{"formula": "monoclinic ZnGePAs(010) slab", "sg": "Cc", "case": "3.9 Å film", "xc": "r2SCAN+D3(BJ)", "E_vac − E_CBM [eV]": 4.37}
{"formula": "SbAsO4", "sg": "P21/m", "case": "(001) surface, ending in Sb over 2 O, from the bulk band edges", "xc": "HSE06", "E_vac − E_CBM [eV]": 2.26}
{"formula": "monoclinic AgB4O6F(001) slab", "sg": "C2", "case": "top layer F, then B, from the bulk band edges", "xc": "HSE06", "E_vac − E_CBM [eV]": 3.19}
{"formula": "Al2SnTe", "sg": "I-42d", "case": "(101) surface, ending in half a plane of Al over Te, from the bulk band edges", "xc": "r2SCAN+rVV10", "E_vac − E_CBM [eV]": 3.76}
{"formula": "monoclinic CuTi2O2(PO4)2(100) slab", "sg": "P2_1/c", "case": "top layer a half layer of Cu, then O, from the bulk band edges", "xc": "r2SCAN", "E_vac − E_CBM [eV]": 6.28}
{"formula": "cubic Sr2NiTeO6(100) slab", "sg": "Fm-3m", "case": "top layer a half layer of Sr2O2, then NiTeO4, Sr2O2 and NiTeO4, from the bulk band edges", "xc": "r2SCAN+U", "E_vac − E_CBM [eV]": 1.63}
{"formula": "cubic CrAsSe(001) slab", "sg": "P2_13", "case": "12.1 Å film", "xc": "HSE06", "E_vac − E_CBM [eV]": 4.49}
{"formula": "vacancy-ordered double perovskite Cs2PtCl6(331) slab", "case": "top layer 2 Cl, then CsCl, from the bulk band edges", "xc": "HSE06", "E_vac − E_CBM [eV]": 4.64}
{"formula": "BaAg2CuV2O8", "sg": "P-1", "case": "(001) surface, ending in half a plane of Cu over O, O, Ag, O, V, O and Ba, from the bulk band edges", "xc": "r2SCAN", "E_vac − E_CBM [eV]": 4.78}
{"formula": "orthorhombic BiSbS3(101) slab", "sg": "Pnma", "case": "top layer S, then S, from the bulk band edges", "xc": "HSE06", "E_vac − E_CBM [eV]": 4.77}
{"formula": "monoclinic KSbS2(010) slab", "sg": "C2/c", "case": "top layer K, then Sb, from the bulk band edges", "xc": "r2SCAN+rVV10", "E_vac − E_CBM [eV]": 2.50}
{"formula": "triclinic Gd3NbO7(102) slab", "sg": "P-1", "case": "top layer O, then O and O, from the bulk band edges", "xc": "HSE06", "E_vac − E_CBM [eV]": 2.92}
{"formula": "monoclinic Pb3SnSe4(010) slab", "sg": "C2/m", "case": "10.7 Å film", "xc": "HISS+SOC", "E_vac − E_CBM [eV]": 4.69}
{"formula": "wolframite-type FeVO4(001) slab", "sg": "P2/c", "case": "4.8 Å film", "xc": "HSE06", "remark": "not the ground state", "E_vac − E_CBM [eV]": 5.64}
{"formula": "stannite Cu2HgGeS4(110) slab", "case": "top layer a half layer of Cu, then S, from the bulk band edges", "xc": "r2SCAN", "E_vac − E_CBM [eV]": 5.18}
{"formula": "tetragonal Al2GeS(101) slab", "sg": "I-42d", "case": "top layer a half layer of Al, then S, Al and Ge, from the bulk band edges", "xc": "HSE06", "E_vac − E_CBM [eV]": 3.46}